Calculations on β-Si3N4 [P63/m] with DFT (PBEsol) yield a volume of the unit cell (Z = 2) of 147.9 Å³.
Calculations on orthorhombic GeSi₃V₂ [Amm2] with PET-MAD-S 1.6 (machine-learned potential) yield a unit cell volume of 154.1 Å³ and a number of formula units Z of 2.